With r2SCAN meta-GGA, we obtain for hexagonal Sc4SbN3 (space group #194) (temperature: 600 K) a third- to second-order force ratio F_3/F_2 in percent at classical thermal displacements of 18, a 100 × τ_4ph⁻¹/τ_total⁻¹ for heat-carrying modes of 6 and a percent of lattice heat conduction due to interband phonon tunneling of 5.